First-principles data

compound & space group & theory & remark & net magnetic moment [μB/formula unit] \\
\hline
VAl$_4$ & #11 & r2SCAN & - & 0.00 \\
Lu$_3$YOs$_2$ & #123 & r2SCAN & the magnetic order is undecided & 0.2 \\
SbSe$_2$Br$_7$ & #11 & r2SCAN+D4 & - & 0.00 \\
K4CuIn5Se10 & Cc & r2SCAN & - & 0.00 \\
CuNiVO4 & P-1 & r2SCAN+U & - & 0.00 \\
Ta11WSi24 & C2 & r2SCAN & - & 0.00 \\
ZnNiPdO4 & P2/m & r2SCAN+U & - & 0.00 \\
GeSiSe3 & C2/m & rev-vdW-DF2 & - & 0.00 \\
anti-CdI2-type dititanium oxide & - & r2SCAN+D4 & - & 0.00 \\
HfNI & P4/nmm & r2SCAN+D4 & - & 0.00 \\
NiPd2Cu & I4/mmm & r2SCAN & - & 1.38 \\
Cu$_3$BSe$_3$ & #161 & r2SCAN & - & 0.00 \\
ZrIrZn & Pnma & r2SCAN & - & 0.00 \\
Y$_3$ScO$_6$ & #148 & r2SCAN+rVV10 & - & 0.00 \\
TiNiP & #62 & PBEsol & - & 0.00 \\
ZrTiCu2 & P4mm & PBEsol & doubtful; other calculations of this phase find no net moment & 0.91 \\